Calculated properties

orthorhombic Pd$_4$Ba$_2$Si$_3$ in Cmce, #64 by r2SCAN meta-GGA => plasma frequency 2.96 eV, rms Fermi velocity 3.95 ×10⁵ m/s, resistivity times mean free path 24.4 ×10⁻¹⁶ Ω m², lowest plasma frequency 1.88 eV, highest plasma frequency 3.63 eV, resistivity times mean free path along best axis 16.9 ×10⁻¹⁶ Ω m²
monoclinic In$_2$Pd$_2$La in P2$_1$/m, #11 by r2SCAN meta-GGA => reflectance (450 nm) 38 %, reflectance (550 nm) 56 %, reflectance (633 nm) 60 %, reflectance (650 nm) 60 %